## orthorhombic U₂KTe₆ (space group Immm, orthorhombic)
DFT (r2SCAN) results
remark: another spin order may be lower
magnetic moment: 4.50 μB/formula unit

## tetragonal Li₄Si₃O₈ (space group P4̄, tetragonal)
DFT (r2SCAN) results
net magnetic moment: 0.00 μB/formula unit

## GdNi2B2C (space group I4/mmm)
PBEsol+U results
magnetic moment per formula unit: 7.14 μB

## tetragonal HfSc₂Se₄ (space group I4/mmm, tetragonal)
DFT (PBEsol) results
net moment per formula unit: 0.00 μB